Within rVV10, CO2 [P42/mnm, No. 136] (remark: doubtful: two programs disagree under rVV10) is found to have a hole effective mass mh* harmonically averaged over directions of 3.166 m_0. Within r2SCAN shifted to the HSE06 gap+SOC, LuSb2O4I [P4/mmm, No. 123] is found to have a long-wavelength refractive index of 2.61, a high-frequency dielectric constant ε∞ of 6.82, a RI at 589 nm of 2.93, a long-wavelength birefringence of 0.101, a refractive-index anisotropy at 589 nm of 0.058 and a photon energy at which the direct absorption coefficient reaches 1 μm⁻¹ of 1.85 eV. A native molybdenum interstitial (Mo_i) in Mg2Mo3O8 [P63mc, No. 186] was studied in r2SCAN with HSE06 band edges, where its number of unpaired electrons in the +2 charge state equals 0.00 and its number of unpaired electrons in the +1 charge state equals 1. Within HSE06, Cs2SnTe3O12 [R-3m, No. 166] is found to have a computed direct band gap of 2.86 eV, a computed Eg^SOC of 2.63 eV and a computed direct band gap with SOC of 2.87 eV. Fe7Ti3O15 [Cc] was studied in HSE06, where its computed E_gap equals 1.33 eV. Within PET-OMAD-S (machine-learned potential), CaAg3Al2 [Cmmm] (remark: without LO-TO splitting) is found to have a highest-frequency Γ mode without LO–TO splitting of 382 1/cm. Hf5In3 [P4/mmm] was studied in r²SCAN, where its E_f equals -0.23 eV/atom. W3Cr2 [P4/mmm, No. 123] was studied in r²SCAN, where its ε1 at 633 nm equals 5.5 and its imaginary relative permittivity (2nk) at 633 nm equals 27. Within PET-OMat-S (machine-learned potential), AgSi2As3 [Cc, No. 9] is found to have an E_f of 0.02 eV/atom. Within r²SCAN, Ca2GaRhO5 [Cmc21, No. 36] (remark: signs depend on the cell's orientation) is found to have an electronic EO coefficient r33^el of -0.55 pm/V, an electronic EO coefficient r42^el of -0.46 pm/V, an electronic EO coefficient r51^el of 0.39 pm/V, an electronic EO coefficient r13^el of 0.29 pm/V and an electronic EO coefficient r23^el of -0.38 pm/V. La2Bi2O7 [Fd-3m] was studied in r²SCAN, where its E_f equals -2.30 eV/atom. Within r²SCAN, the (001) β-V4As3 surface (half a layer of V termination above As) is found to have a workfunction of 3.95 eV. ordered Rb0.5K0.5AgTe [P-3m1, No. 164] was studied in vdW-DF3-opt2, where its lowest optical phonon frequency at Γ (imaginary shown as negative) equals 38.91 1/cm. Within r²SCAN, ordered CaGa1.75Al0.25O4 [P21, No. 4] is found to have an E_f of -2.57 eV/atom. Within r²SCAN, the phosphorus–vacancy complex (P_Si–V_Hf) in HfSiO4 [I41/amd, No. 141] (remark: the host may rearrange around P_Si–v_Hf(+2); P_Si–v_Hf can rearrange into a lower defect; the host may rearrange around v_Hf(+1)) is found to have an association energy (P_Si^+1 + V_Hf^+1 ⇌ (P_Si–V_Hf)^+2, > 0 is attractive) of 0.34 eV. the (10-1) Mg10Ni3O16 surface [Cm, No. 8] (spin-unpolarized) was studied in r²SCAN, where its surface formation energy equals 1.12 J/m^2.